TiMnSi2 [Pbam], (110) surface, ending in 2 Si over 2 Ti; r2SCAN; WF: 4.16 eV
Sr3Ca5 [R-3m]; r2SCAN; calculated density: 2.00 g/cm³
B8InTa3 [#191]; PBEsol; wavenumber of the lowest-lying optical phonon at the Brillouin zone centre (negative if imaginary): -52.87 cm^-1
DyRbS2 [#166]; GW (G0W0@r2SCAN) (remark: 4f levels left out); theoretical direct gap E_g^dir: 4.73 eV; Z_VBM: 0.78; Z_CBM: 0.81
Ag4Au [#139]; HSE06; theoretical VBM–CBM gap: 0.00 eV
CoIr6V3 [#11], 193Ir Mössbauer parameters; r2SCAN; average Mössbauer isomer shift (IS) referenced to iridium metal: 0.92 mm/s
Ca2CuF6 [#64]; r2SCAN+U; avg. Bader vol. (Ca): 11.2 Å^3; avg. Bader vol. (Cu): 10.2 Å^3; avg. Bader vol. (F): 13.8 Å^3
YScPd [P-62m]; PBEsol; formation energy: -0.62 eV per atom
AlAsLaP [#160]; MACE-MPA-0+D3(BJ) (machine-learned potential); wavenumber of the lowest-lying optical phonon at the Brillouin zone centre (negative if imaginary): -34.94 cm^-1
InRuZr2 [#10]; r2SCAN; avg. Bader vol. (Zr): 15.6 Å^3; avg. Bader vol. (Ru): 22.1 Å^3; avg. Bader vol. (In): 26.5 Å^3
Ba6NPt2 [#14]; r2SCAN; density of states at the Fermi level with spin-orbit coupling: 0.74 per eV per atom
BaFeH2O11P3 [#1]; r2SCAN+U; effective valence band density of states (300 K): 3.8e+20 cm⁻³; ΔE to next VB (same spin): 0.11 eV; energy distance to the opposite-spin VBM: 0.11 eV